DFT results

## Na₃SI in Pm3̄m, #221
DFT (r2SCAN) results
unit-cell volume: 147.2 Å³
number of formula units Z: 1
volume per atom: 29.45 Å³

## AgZn₂Al in I4̄m2, #119
DFT-PBEsol results
unit-cell volume: 121.8 Å³
number of formula units Z: 2

## BaSr₂O₃ in P3̄m1, #164
DFT (r2SCAN) results
unit-cell volume (6 atoms): 110.9 Å³

## Ni₈GeSi₃ in Pm, #6
DFT-PBE results
unit-cell volume: 135.6 Å³
number of formula units Z: 1
volume per atom: 11.30 Å³

## K2NiF4 in I4/mmm
DFT-PBEsol results
unit-cell volume (Z = 2): 205.8 Å³

## KMg₄Ge₂Sb in P4/mmm, #123
DFT (r2SCAN) results
unit-cell volume (Z = 1): 199.0 Å³

## W₃TiRh₂ in Fmm2, #42
PET-MAD-S 1.6 (machine-learned potential) results
unit-cell volume: 379.1 Å³
number of formula units Z: 4
volume per atom: 15.80 Å³

## SnGe₄Si₃ in Amm2, #38
r2SCAN+rVV10 results
unit-cell volume: 365.3 Å³
number of formula units Z: 2

## LiYHfZrO₆ in I4̄, #82
RPBE results
unit-cell volume (20 atoms): 265.7 Å³

## KAgO in I4/mmm, #139
PET-OMat-S (machine-learned potential) results
unit-cell volume: 552.9 Å³
number of atoms in the cell: 24

## NaAu₂Al₂ in I4/mmm, #139
DFT (r2SCAN) results
unit-cell volume (10 atoms): 206.9 Å³
volume per atom: 20.69 Å³

## WMoSe₄ in Pmma, #51
PBE+D3(BJ) results
unit-cell volume: 237.0 Å³
number of formula units Z: 2

## BaCuScSe₃ in Cmcm, #63
DFT (r2SCAN) results
unit-cell volume: 579.6 Å³
number of formula units Z: 4

## KH2N in P21/m
DFT-PBEsol results
unit-cell volume (Z = 2): 102.8 Å³

## TiTaMo4 in P2/m
DFT-PBE results
unit-cell volume: 97.09 Å³
number of formula units Z: 1

## TbSb₂O₄Cl in P4/mmm, #123
DFT (r2SCAN) results
unit-cell volume (Z = 1): 125.8 Å³

## GeBi2Sb2Se7 in P3m1
DFT (LDA) results
unit-cell volume: 305.8 Å³
number of formula units Z: 1
volume per atom: 25.48 Å³

## silicon-II
rSCAN results
unit-cell volume: 60.63 Å³
number of atoms in the cell: 4

## K3Fe8F24 in Pm-3m
r2SCAN+U+rVV10 results
unit-cell volume (Z = 1): 497.0 Å³

## AgTlSSe in I212121
DFT (r2SCAN) results
unit-cell volume: 437.9 Å³
number of atoms in the cell: 16

## Li₂Sn₃(P₂O₇)₂ in P1̄, #2
DFT (r2SCAN) results
unit-cell volume: 322.9 Å³
number of atoms in the cell: 23
volume per atom: 14.04 Å³

## NbNiSi2 in P4/nmm
DFT (r2SCAN) results
unit-cell volume (Z = 2): 109.8 Å³

## CuAl₃O₆ in R3̄, #148
DFT (r2SCAN) results
unit-cell volume (hexagonal axes): 525.0 Å³
number of formula units Z: 6

## Au₂AgSb in P6̄m2, #187
PBE+D3(BJ) results
unit-cell volume (Z = 1): 86.74 Å³

## SrPbCu2As2 in P-3m1
hybrid DFT (HSE06) results
unit-cell volume (Z = 1): 132.4 Å³

## Si₁₁C in Cm, #8
GFN1-xTB (tight binding) results
unit-cell volume: 478.5 Å³
number of atoms in the cell: 24

## BaCu₂AlS₄ in I4̄2m, #121
r2SCAN+SOC results
unit-cell volume: 335.9 Å³
number of atoms in the cell: 16

## ordered Al₀.₅Ga₀.₅ in P6̄m2, #187
MACE-MPA-0 (machine-learned potential) results
unit-cell volume (2 atoms): 35.14 Å³

## LaRu4Bi12 in Im-3
DFT (r2SCAN) results
unit-cell volume (34 atoms): 918.7 Å³

## AgRuS₃ in Pca2₁, #29
r2SCAN+rVV10 results
unit-cell volume (Z = 16): 1325 Å³

## Ca₃SnSe₄ in Pm3̄m, #221
BEEF-vdW results
unit-cell volume (8 atoms): 221.8 Å³
volume per atom: 27.72 Å³

## Sr₂WO₄(O₂) in P2₁/c, #14
r2SCAN+rVV10 results
unit-cell volume: 568.4 Å³
number of formula units Z: 4